First-principles data

Q: What does GGA-PBEsol give for cubic ordered LiI0.75Br0.25 (space group Pm-3m)?
A: The calculated band gap is 4.08 eV.

Q: What does r²SCAN+rVV10 give for orthorhombic ClF6O2P (space group Cmm2)?
A: The formation energy is -1.84 eV/atom.